DFT results

Task: estimate the GGA-PBEsol result for Al4N2PAs (space group I-4).
Answer: unit cell volume (Z = 2) 240.1 Å³

Task: estimate the HSE result for Co2RhNi3Sc6 (space group Immm).
Answer: unit cell volume (Z = 2) 373.3 Å³

Task: estimate the HSE06+D3 result for BSeS (space group P-1).
Answer: unit cell volume 147.8 Å³, number of formula units Z 2 and volume per atom 24.63 Å³

Task: estimate the GGA-PBEsol result for Mg3SnSTe3 (space group Cm).
Answer: unit cell volume (Z = 2) 400.7 Å³ and volume per atom 25.04 Å³

Task: estimate the r²SCAN+rVV10 result for Zr3Se5 (space group P-1).
Answer: unit cell volume 768.6 Å³ and number of formula units Z 4

Task: estimate the r²SCAN0 result for CePt (space group Cmcm).
Answer: unit cell volume (Z = 4) 197.1 Å³ and volume per atom 24.64 Å³

Q: What does GGA-PBEsol give for MgSi2 (space group R-3m)?
A: The unit cell volume (hexagonal axes) is 170.9 Å³, the number of atoms in the cell is 9 and the volume per atom is 18.99 Å³.

Q: What does r²SCAN+U+rVV10 give for KYCrCl6 (space group C2/c)?
A: The unit cell volume is 1033 Å³ and the number of atoms in the cell is 36.

Task: estimate the r²SCAN result for Bi6O7Cl3F (space group Pnma).
Answer: unit cell volume (Z = 4) 1211 Å³ and volume per atom 17.81 Å³

Q: What does r²SCAN give for Na8ZrO6 (space group R-3)?
A: The unit cell volume (hexagonal axes, 45 atoms) is 575.1 Å³.

Q: What does r²SCAN+U give for scottyite (BaCu2Si2O7)?
A: The unit cell volume is 625.9 Å³ and the number of atoms in the cell is 48.

Q: What does GFN1-xTB (tight binding) give for SnSi4Ge5 (space group R3m)?
A: The unit cell volume (hexagonal axes) is 719.9 Å³ and the number of atoms in the cell is 30.

Q: What does r²SCAN+rVV10 give for GeSnS2 (space group Amm2)?
A: The unit cell volume is 175.5 Å³ and the number of formula units Z is 2.

Task: estimate the PET-OMat-S (machine-learned potential) result for NiRh2Al3 (space group P-3m1).
Answer: unit cell volume (Z = 1) 78.75 Å³

Q: What does r²SCAN give for Sc4AsTe3 (space group Cmmm)?
A: The unit cell volume is 389.1 Å³ and the number of formula units Z is 2.

Task: estimate the r²SCAN+rVV10 result for Rh2ZrS5 (space group P-1).
Answer: unit cell volume 301.6 Å³ and number of formula units Z 2

Q: What does PET-OMAD-S (machine-learned potential) give for Rb3NaBr4 (space group Pm-3m)?
A: The unit cell volume is 299.5 Å³ and the number of formula units Z is 1.

Q: What does GGA-PBEsol give for FePd4Ni7 (space group P2/m)?
A: The unit cell volume is 144.1 Å³ and the number of atoms in the cell is 12.

Q: What does EAM (force field) give for TiCoAl2 (space group P3m1) (remark: doubtful: it relaxed to a cell whose proportions differ from the given one's by over 8%)?
A: The unit cell volume (4 atoms) is 62.42 Å³.

Q: What does r²SCAN give for Ti2ZrC (space group C2/m)?
A: The unit cell volume (Z = 2) is 125.3 Å³ and the volume per atom is 15.66 Å³.

Q: What does r²SCAN give for Ti5Rh6Zn (space group Immm)?
A: The unit cell volume (Z = 2) is 347.0 Å³.

Q: What does MS2 give for HfTi (space group Cmmm)?
A: The unit cell volume is 76.79 Å³ and the number of atoms in the cell is 4.

Q: What does r²SCAN give for Cd3Zr (space group P4/mmm)?
A: The unit cell volume (Z = 1) is 84.32 Å³.

Q: What does GGA-PBE give for MoB2 (space group P63/mmc)?
A: The unit cell volume is 57.34 Å³ and the number of formula units Z is 2.

Task: estimate the r²SCAN result for Ir2GeSi (space group Pmc21).
Answer: unit cell volume 119.4 Å³, number of formula units Z 2 and volume per atom 14.93 Å³

Q: What does GGA-PBEsol give for YRuPO (space group P4/nmm)?
A: The unit cell volume is 121.3 Å³, the number of atoms in the cell is 8 and the volume per atom is 15.17 Å³.

Q: What does r²SCAN+SOC give for ScPd2Sb (space group Immm)?
A: The unit cell volume is 141.5 Å³ and the number of formula units Z is 2.

Q: What does PET-MAD-S 1.6 (machine-learned potential) give for InAlBi2 (space group R3m)?
A: The unit cell volume (hexagonal axes) is 422.4 Å³ and the number of formula units Z is 3.

Q: What does PET-OMat-S (machine-learned potential) give for Co5PdNi4 (space group P3m1)?
A: The unit cell volume is 113.7 Å³ and the number of formula units Z is 1.

Task: estimate the HSE result for Mn7CuO8 (space group P4/mmm) (remark: not the ground state).
Answer: unit cell volume (Z = 1) 173.3 Å³

Q: What does GGA-PBEsol give for SrCrF6 (space group Fm-3m)?
A: The unit cell volume is 598.7 Å³ and the number of formula units Z is 4.

Task: estimate the GGA-PBEsol result for Pb4Zn2SeTe5 (space group P3m1).
Answer: unit cell volume 347.4 Å³ and number of formula units Z 1